Computed values

Formula  Symmetry  Method  Result
YSbTe4  P4/nmm, no. 129  optB86b-vdW, for its lowest face  E_surf 0.32 J/m²; electron work function 4.39 eV
cadmium tetraphosphide  P21/c, no. 14  r2SCAN+rVV10, for its lowest face  E_surf 0.62 J/m²; surface ionisation potential (IP) of the facet 4.10 eV